Simulation summary

Within DFT (r2SCAN), IrPtZnGa [No. 216] is found to have an occupation n_5d per Ir atom of 8.3, a centroid of the occupied Ir 5d PDOS (EF = 0) of -3.22 eV, an occupation n_5d per Pt atom of 9.1, a centroid of the occupied Pt 5d PDOS (EF = 0) of -4.32 eV, an occupation n_3d per Zn atom of 10 and a centroid of the occupied Zn 3d PDOS (EF = 0) of -7.96 eV.

Within r2SCAN+rVV10, C₆H₁₄ClNO [No. 4] is found to have an occupation n_2p per N atom of 3.6, a N 2p-band center vs. VBM (occupied states) of -7.03 eV, an occupation n_3p per Cl atom of 5.7 and a Cl 3p-band center vs. VBM (occupied states) of -0.68 eV.

Ta2MnFe3 [P63/mmc] was studied in DFT (r2SCAN), where its occupation n_5d per Ta atom equals 4.1, its centroid of the occupied Ta 5d PDOS (EF = 0) equals -2.48 eV, its occupation n_3d per Mn atom equals 5.8, its centroid of the occupied Mn 3d PDOS (EF = 0) equals -2.56 eV, its occupation n_3d per Fe atom equals 6.7 and its centroid of the occupied Fe 3d PDOS (EF = 0) equals -2.75 eV.

Within DFT (r2SCAN), Y₅MgIn₃ [No. 193] is found to have an occupation n_4d per Y atom of 2.1, a centroid of the occupied Y 4d PDOS (EF = 0) of -1.50 eV, an occupation n_5s per In atom of 1.2, a centroid of the occupied In 5s PDOS (EF = 0) of -5.68 eV, an occupation n_5p per In atom of 2.6 and a centroid of the occupied In 5p PDOS (EF = 0) of -1.66 eV.